compound, symmetry, case, method, result
NaSr3Sb2H, Immm, "(010)-oriented surface, 12.2 Å slab", BEEF-vdW, E_vac − E_CBM 2.79 eV
Rh2SnBi, P-6m2, -, r²SCAN, Rh 4d orbital occupancy per atom 8.5; occupied Rh 4d band centre relative to EF -2.45 eV; Sn 5s orbital occupancy per atom 1.4; occupied Sn 5s band centre relative to EF -7.74 eV; Sn 5p orbital occupancy per atom 2.4; occupied Sn 5p band centre relative to EF -3.26 eV
Cu2P7, C2/m, "N-on-P substitution (N(P)), lattice site 8j, frac. coords. 0.12 0.34 0.17, grown under conditions where the defect forms most readily", r2SCAN with HSE06 band edges, defect formation energy at mid-gap 1.54 eV
ZrNbCu2Ge4, P4mm, -, r²SCAN, ε1 at 633 nm 2.1; imaginary part of the dielectric constant at a wavelength of 633 nm 31